At the r²SCAN level, Ce3Cu3Sb4 in I-43d shows a mean net atomic charge of Ce from Bader analysis of 1.50 e, a mean net atomic charge of Cu from Bader analysis of -0.35 e and a mean net atomic charge of Sb from Bader analysis of -0.86 e.
According to r²SCAN, CaY3Si8 in P-4m2, #115 has a mean net atomic charge of Ca from Bader analysis of 1.35 e, a mean net atomic charge of Y from Bader analysis of 1.64 e and a mean net atomic charge of Si from Bader analysis of -0.78 e.
According to r²SCAN, Ta4W in I4/m, #87 has a mean net atomic charge of Ta from Bader analysis of 0.22 e and a mean net atomic charge of W from Bader analysis of -0.87 e.
At the r2SCAN+rVV10 level, BaCaN in R3m, #160 shows a mean net atomic charge of Ba from Bader analysis of 1.04 e, a mean net atomic charge of Ca from Bader analysis of 0.91 e and a mean net atomic charge of N from Bader analysis of -1.94 e.
At the r²SCAN level, Pa2AgAl3 in P63/mmc, #194 shows a mean net atomic charge of Pa from Bader analysis of 0.69 e, a mean net atomic charge of Ag from Bader analysis of -1.55 e and a mean net atomic charge of Al from Bader analysis of 0.06 e.
At the r²SCAN level, TiFe14Ge in Cmmm, #65 shows a mean net atomic charge of Ti from Bader analysis of 1.22 e, a mean net atomic charge of Fe from Bader analysis of -0.05 e and a mean net atomic charge of Ge from Bader analysis of -0.58 e.
At the r²SCAN level, SrY2Ga2 in P4/mbm, #127 shows a mean net atomic charge of Sr from Bader analysis of 1.02 e, a mean net atomic charge of Y from Bader analysis of 1.36 e and a mean net atomic charge of Ga from Bader analysis of -1.87 e.
At the r2SCAN+rVV10 level, Cs2RbKBr4 in P2/m, #10 shows a mean net atomic charge of Cs from Bader analysis of 0.83 e, a mean net atomic charge of Rb from Bader analysis of 0.84 e, a mean net atomic charge of K from Bader analysis of 0.85 e and a mean net atomic charge of Br from Bader analysis of -0.84 e.
At the r²SCAN level, Rb3BaMg2F9 in P-3m1, #164 shows a mean net atomic charge of Rb from Bader analysis of 0.90 e, a mean net atomic charge of Ba from Bader analysis of 1.69 e, a mean net atomic charge of Mg from Bader analysis of 1.79 e and a mean net atomic charge of F from Bader analysis of -0.89 e.
At the r²SCAN level, ZnTi6N4 in Cmcm, #63 shows a mean net atomic charge of Zn from Bader analysis of -1.61 e, a mean net atomic charge of Ti from Bader analysis of 1.51 e and a mean net atomic charge of N from Bader analysis of -1.87 e.
At the r²SCAN level, Zr2(PO4)2(SO4) in Pc, #7 shows a mean net atomic charge of Zr from Bader analysis of 2.83 e, a mean net atomic charge of P from Bader analysis of 3.92 e, a mean net atomic charge of S from Bader analysis of 4.18 e and a mean net atomic charge of O from Bader analysis of -1.47 e.
According to r2SCAN+rVV10, C6H8FNO2 in P41 has a mean net atomic charge of C from Bader analysis of 0.48 e, a mean net atomic charge of H from Bader analysis of 0.12 e, a mean net atomic charge of O from Bader analysis of -1.09 e, a mean net atomic charge of N from Bader analysis of -0.99 e and a mean net atomic charge of F from Bader analysis of -0.68 e.
At the r²SCAN level, NaTlW2O8 in P2/c, #13 shows a mean net atomic charge of Na from Bader analysis of 0.90 e, a mean net atomic charge of Tl from Bader analysis of 1.75 e, a mean net atomic charge of W from Bader analysis of 3.09 e and a mean net atomic charge of O from Bader analysis of -1.10 e.
At the r²SCAN level, Ca5FePb3 in P63/mcm, #193 shows a mean net atomic charge of Ca from Bader analysis of 1.31 e, a mean net atomic charge of Fe from Bader analysis of -0.75 e and a mean net atomic charge of Pb from Bader analysis of -1.94 e.
At the r²SCAN level, Y2Ru4IrB4 in Fmmm, #69 shows a mean net atomic charge of Y from Bader analysis of 1.78 e, a mean net atomic charge of Ru from Bader analysis of -0.42 e, a mean net atomic charge of Ir from Bader analysis of -0.93 e and a mean net atomic charge of B from Bader analysis of -0.24 e.
At the r2SCAN+U level, NiTcO5 in C2/c, #15 shows a mean net atomic charge of Ni from Bader analysis of 1.46 e, a mean net atomic charge of Tc from Bader analysis of 2.62 e and a mean net atomic charge of O from Bader analysis of -0.82 e.